Computed values

tetragonal Sc-Pd-Pt compound ScPdPt₂ (space group No. 123) by r2SCAN → superconducting temperature at other mu star (0.10) 0.00 K, superconducting temperature at other mu star (0.16) 0.00 K